Computed values

CdSe(10-10) with a Cu overlayer / r2SCAN with HSE06 band edges (remark: this method failed a lab check: a barrier's change between two contacts on one III–V crystal; this method failed a lab check: a barrier's change between two nitrides or other such compounds on Si or Ge) / electron barrier -0.01 eV / hole barrier 1.43 eV [expt.: Cu on CdSe: Schottky barrier for electrons 0.33 eV (298 K, vacuum-cleaved surface, photoresponse)]